Computed values

DFT-r2SCAN gives MgZrCo4 [F-43m] a density of 7.20 g/cm³.
DFT-r2SCAN predicts that Cs2Li2TiO4 [P-1] has a density of 4.24 g/cm³, an energy above competing phases of -14 meV/atom and a cohesive energy of 4.71 eV/atom.
DFT-r2SCAN gives CuPdP [P4/nmm] a density of 8.176 g/cm³, a mean distance to the nearest neighbour of 2.390 Å, a lattice constant a of 3.657 Å, a lattice constant c of 6.102 Å and a mean distance from the Cu site to its 4 nearest neighbours of 2.423 Å.
r2SCAN+rVV10 gives Bi3SnO7 [C2221] a density of 8.95 g/cm³, an energy above competing phases of 65 meV/atom and a cohesive energy of 4.24 eV/atom.